crystal  space group  theory  result
BaSrTe$_4$Ti  P2$_1$/m  r2SCAN  cell volume 526.3 Å³; number of atoms in the cell 14
anatase-type O$_2$Sn  I4$_1$/amd  rigid-ion Morse (force field)  cell volume (Z = 4) 158.7 Å³; volume per atom 13.23 Å³
Ge$_2$MnZr$_2$  P4/mbm  r2SCAN  cell volume 180.1 Å³; number of atoms in the cell 10; volume per atom 18.01 Å³
Ga$_2$GeIn$_2$S$_6$Sn  Amm2  HSE06  cell volume 504.0 Å³; number of formula units Z 2
Hf2O3Se  Pnma  r²SCAN+rVV10  cell volume 339.1 Å³; number of atoms in the cell 24; volume per atom 14.13 Å³
AuNi$_2$PtSi$_2$  P3m1  SCAN  cell volume 81.44 Å³; number of atoms in the cell 6; volume per atom 13.57 Å³
KO$_2$V  P4/mmm  PBEsol  cell volume 49.65 Å³; number of formula units Z 1
Mn2CoO3  P-3m1  SevenNet-0 (machine-learned potential)  cell volume 66.76 Å³; number of formula units Z 1; volume per atom 11.13 Å³
PbBi6PtI12  R-3  r²SCAN+rVV10  cell volume (hexagonal axes) 2424 Å³; number of atoms in the cell 60
Cs$_2$I$_6$Te  Fm$\bar{3}$m  r²SCAN+D3(BJ)-ATM  cell volume 1629 Å³; number of atoms in the cell 36
CuPd$_2$Rb$_2$S$_4$  Fmmm  r²SCAN+rVV10  cell volume (36 atoms) 861.5 Å³; volume per atom 23.93 Å³
La4O4S3  Amm2  vdW-DF-cx  cell volume 428.3 Å³; number of atoms in the cell 22
BeRe$_2$Si$_3$  C222  r2SCAN  cell volume 294.7 Å³; number of atoms in the cell 24
CGe$_3$Pb$_4$  P3m1  r²SCAN+rVV10  cell volume 217.9 Å³; number of formula units Z 1; volume per atom 27.23 Å³
GaLa$_2$Te  Cmcm  SevenNet-l3i5 (machine-learned potential)  cell volume 503.0 Å³; number of formula units Z 4
Ge$_2$O$_7$Pr$_2$  P1  r2SCAN  cell volume 307.3 Å³; number of atoms in the cell 22